Calculations on SnC2SiO8 (space group Immm, #71) with MACE-MPA-0 (machine-learned potential) (remark: doubtful: it relaxed to a cell whose proportions differ from the given one's by over 8%) yield a cell volume of 270.0 Å³, a number of formula units Z of 2 and a volume per atom of 11.25 Å³.